{"formula": "Hf3SnO8", "sg": "P2", "case": "O vacancy", "xc": "r2SCAN, against HSE06's band edges", "O vacancy's donor level below the conduction-band bottom [eV]": 2.74, "defect's deepest level, from the nearer band edge [eV]": 2.74}